Computed values

r2SCAN+rVV10 gives HfO2-Ta2O5-SiO2 glass (molar ratio 73.7:11.7:14.5) (remark: a learned potential made the glass) a mass density of 7.98 g/cm3.

DFT (r2SCAN) gives HfCuZn11 (C2/m, #12) an optical absorption per unit volume of a small spherical particle in water between 400 and 700 nm of 10 μm²/μm³ and an optical absorption per unit volume of a small spherical particle in water between 700 and 1350 nm of 4.6 μm²/μm³.

DFT (r2SCAN) predicts that BaRh3Cu2 (P6/mmm, #191) has a volume dependence of the magnetic moment, ∂ln m/∂ln V of 2.76 and a bulk modulus of 125 GPa.

r2SCAN+U gives RbPb2CeBr8 (P2/m, #10) a Ce atomic magnetic moment μ(Ce) of 1.01 μ_B.

HSE06+D3 predicts that Ge3Sb2O9 (P63/m, #176) has a total magnetic moment per atom of 0.00 μ_B/atom.

hybrid DFT (HSE06) predicts that Mg2GeSiN4 (Pc) has a theoretical VBM–CBM gap of 4.93 eV.

DFT (r2SCAN) predicts that a Zr5Te4(120) slab (I4/m, #87) has a surface energy per unit area of 0.63 J/m².

r2SCAN + spin-orbit coupling gives SrLa2O4 (Fd-3m, #227) an energy separation of the spin-split valence bands of 0.00 meV, a valence-band linear Rashba/Dresselhaus spin-splitting coefficient of 0.00 eV Å, a spin-splitting energy ΔE (CB) of 0.00 meV and a CB spin-splitting coefficient α of 0.00 eV Å.